[r2SCAN] tetragonal P1 Pt5 Sn1 (P4/mmm, tetragonal): main component V_zz of the EFG tensor at Sn = 5.19 ×10²¹ V/m², Sn-site field-gradient asymmetry parameter = 0.00, main component V_zz of the EFG tensor at P = 0.90 ×10²¹ V/m², P-site field-gradient asymmetry parameter = 0.00
[r2SCAN] tetragonal Heusler Rh2CoSb: main component V_zz of the EFG tensor at Sb = -6.53 ×10²¹ V/m², Sb-site field-gradient asymmetry parameter = 0.00, Sb quadrupolar coupling magnitude = 85.8 MHz, max. NQR freq. (Sb) = 25.7 MHz